Simulation summary

Formula	Method	Ideal work of separation [J/m2]	d_min (film–substrate) [angstrom]	CPD [eV]
hexagonal Pd2Si(0001) on top of fcc Ni(111)	r²SCAN+rVV10	3.54	2.43	-0.447